Ru(NH3)2(NO)Cl3 (P2_1/c, monoclinic) by r2SCAN + spin-orbit coupling → r2SCAN-calculated gap including spin-orbit effects 2.26 eV
RbLa2CuSe4 (Cmcm) by r2SCAN + spin-orbit coupling → r2SCAN-calculated gap including spin-orbit effects 1.19 eV